DFT results

r2SCAN+rVV10 run on ZrSn2O4 in P4/nmm finished: net magnetic moment = 0.00 μB/formula unit